First-principles data

At the r²SCAN level, Ta8VGa2 (space group C2/m) shows a 5d orbital population per Ta atom (occupied states) of 4.0, a mean energy of the filled tantalum 5d states measured from the Fermi level of -1.97 eV, a 3d orbital population per V atom (occupied states) of 3.9, a mean energy of the filled vanadium 3d states measured from the Fermi level of -1.32 eV, a 4s orbital population per Ga atom (occupied states) of 1.1 and a mean energy of the filled gallium 4s states measured from the Fermi level of -7.29 eV. According to r²SCAN, YTiP (space group Pnma) has a 4d orbital population per Y atom (occupied states) of 2.3, a mean energy of the filled yttrium 4d states measured from the Fermi level of -2.26 eV, a 3d orbital population per Ti atom (occupied states) of 2.9, a mean energy of the filled titanium 3d states measured from the Fermi level of -1.35 eV, a 3p orbital population per P atom (occupied states) of 3.9 and a mean energy of the filled phosphorus 3p states measured from the Fermi level of -3.73 eV. At the r²SCAN level, Hf2TaFe5B2 (space group P4/mbm) shows a 2p orbital population per B atom (occupied states) of 2.7 and a mean energy of the filled boron 2p states measured from the Fermi level of -3.95 eV. According to r²SCAN, Zn3Al (space group Pmmm) has a 3d orbital population per Zn atom (occupied states) of 10, a mean energy of the filled zinc 3d states measured from the Fermi level of -7.92 eV, a 3p orbital population per Al atom (occupied states) of 3.1 and a mean energy of the filled aluminum 3p states measured from the Fermi level of -4.43 eV. At the r²SCAN level, TaFeCoPt (space group Pmmm) shows a 5d orbital population per Ta atom (occupied states) of 4.0, a mean energy of the filled tantalum 5d states measured from the Fermi level of -3.66 eV, a 3d orbital population per Fe atom (occupied states) of 6.8, a mean energy of the filled iron 3d states measured from the Fermi level of -2.81 eV, a 3d orbital population per Co atom (occupied states) of 7.9 and a mean energy of the filled cobalt 3d states measured from the Fermi level of -2.02 eV. According to r²SCAN, PbHg2TeO6 (space group R-3) has a 6s orbital population per Pb atom (occupied states) of 1.9, a band center ε_6s − E_VBM of occupied Pb states of -5.39 eV, a 6p orbital population per Pb atom (occupied states) of 0.9, a band center ε_6p − E_VBM of occupied Pb states of -4.09 eV, a 5d orbital population per Hg atom (occupied states) of 9.9 and a band center ε_5d − E_VBM of occupied Hg states of -5.58 eV. At the r²SCAN+U level, Cs2NaNiF6 (space group C2/m) shows a 5p orbital population per Cs atom (occupied states) of 5.9, a band center ε_5p − E_VBM of occupied Cs states of -5.44 eV, a 3d orbital population per Ni atom (occupied states) of 7.9, a band center ε_3d − E_VBM of occupied Ni states of -3.26 eV, a 2p orbital population per F atom (occupied states) of 5.7 and a band center ε_2p − E_VBM of occupied F states of -2.39 eV. According to r²SCAN, NaCa4F10 (space group C2/m) has a 2p orbital population per F atom (occupied states) of 5.7 and a band center ε_2p − E_VBM of occupied F states of -1.27 eV. According to r²SCAN, V2Ga (space group Pnma) has a 3d orbital population per V atom (occupied states) of 3.9, a mean energy of the filled vanadium 3d states measured from the Fermi level of -1.55 eV, a 4s orbital population per Ga atom (occupied states) of 1.2, a mean energy of the filled gallium 4s states measured from the Fermi level of -7.11 eV, a 4p orbital population per Ga atom (occupied states) of 2.6 and a mean energy of the filled gallium 4p states measured from the Fermi level of -2.90 eV. According to r²SCAN+rVV10, Sc4Bi2SbAs (space group P2/m) has a 3d orbital population per Sc atom (occupied states) of 1.8, a mean energy of the filled scandium 3d states measured from the Fermi level of -2.26 eV, a 6s orbital population per Bi atom (occupied states) of 1.7, a mean energy of the filled bismuth 6s states measured from the Fermi level of -10.94 eV, a 6p orbital population per Bi atom (occupied states) of 3.9 and a mean energy of the filled bismuth 6p states measured from the Fermi level of -2.40 eV. According to r²SCAN, Nb4Ru5In (space group P4/mmm) has a 5p orbital population per In atom (occupied states) of 2.1 and a mean energy of the filled indium 5p states measured from the Fermi level of -4.16 eV. At the r²SCAN level, Rh2NiAl (space group P4/mmm) shows a 4d orbital population per Rh atom (occupied states) of 8.4, a mean energy of the filled rhodium 4d states measured from the Fermi level of -3.05 eV, a 3d orbital population per Ni atom (occupied states) of 8.6, a mean energy of the filled nickel 3d states measured from the Fermi level of -2.35 eV, a 3p orbital population per Al atom (occupied states) of 2.1 and a mean energy of the filled aluminum 3p states measured from the Fermi level of -4.27 eV. At the r²SCAN level, La2Ni3Zn (space group Fmmm) shows a 3d orbital population per Zn atom (occupied states) of 9.9 and a mean energy of the filled zinc 3d states measured from the Fermi level of -7.50 eV. According to r²SCAN+rVV10, struvite (NH4MgPO4·6H2O) has a 2p orbital population per N atom (occupied states) of 4.2, a band center ε_2p − E_VBM of occupied N states of -7.01 eV, a 1s orbital population per H atom (occupied states) of 0.4, a band center ε_1s − E_VBM of occupied H states of -6.82 eV, a 3p orbital population per P atom (occupied states) of 1.1 and a band center ε_3p − E_VBM of occupied P states of -4.26 eV. At the r²SCAN level, CaMg3Cu2 (space group P6/mmm) shows a 3d orbital population per Cu atom (occupied states) of 9.9 and a mean energy of the filled copper 3d states measured from the Fermi level of -2.98 eV. At the r²SCAN+rVV10 level, RbVSe2 (space group Fddd) shows a 4p orbital population per Rb atom (occupied states) of 6.0, a band center ε_4p − E_VBM of occupied Rb states of -11.67 eV, a 3d orbital population per V atom (occupied states) of 3.8, a band center ε_3d − E_VBM of occupied V states of -1.98 eV, a 4p orbital population per Se atom (occupied states) of 4.8 and a band center ε_4p − E_VBM of occupied Se states of -3.06 eV.